Computed values

## CeRh2Sn (Amm2)
r2SCAN meta-GGA results
mean interband ε2 from 800 to 2500 nm: 31

## La$_3$Ga$_4$Al$_2$ (C2/m, #12)
r2SCAN meta-GGA results
mean interband ε2 from 800 to 2500 nm: 16

## Pd$_6$Cu$_2$Sn (C2/m, #12)
r2SCAN meta-GGA results
mean interband ε2 from 800 to 2500 nm: 54

## Mg2Pt9Sb (P4/mmm)
r2SCAN meta-GGA results
mean interband ε2 from 800 to 2500 nm: 35

## LaScGa$_4$ (P6/mmm, #191)
r2SCAN meta-GGA results
mean interband ε2 from 800 to 2500 nm: 35

## Ag$_2$Au$_3$Zn$_2$ (C2/m, #12)
r2SCAN meta-GGA results
mean interband ε2 from 800 to 2500 nm: 36

## NbGe2 (I4/mmm)
r2SCAN meta-GGA results
mean interband ε2 from 800 to 2500 nm: 25

## TiNbGa$_2$ (Amm2, #38)
r2SCAN meta-GGA results
mean interband ε2 from 800 to 2500 nm: 27

## Ba2Ga3Bi2 (C2/m)
r2SCAN+rVV10 results
mean interband ε2 from 800 to 2500 nm: 16

## La$_2$AuGa$_3$ (Pmm2, #25)
r2SCAN meta-GGA results
mean interband ε2 from 800 to 2500 nm: 34

## ScNi2B2 (C2/c)
r2SCAN meta-GGA results
mean interband ε2 from 800 to 2500 nm: 29

## Fe$_2$AlB$_2$ MAB phase
r2SCAN meta-GGA results
mean interband ε2 from 800 to 2500 nm: 12